[PBEsol] monoclinic MoW₂HfSi₄ [Pm]: min. optical phonon freq. at Γ (imag. as negative) = 99.04 cm^-1, λep = 0.540, electron mean free path (EMFP) at 300 K = 3.712 nm